Simulation summary

crystal; symmetry; functional; volume [Å³/atom]
C14 YOs2; -; revPBE+D3; 18
La8Al2Sb2SeS3; C2/m; PET-OMat-S (machine-learned potential); 30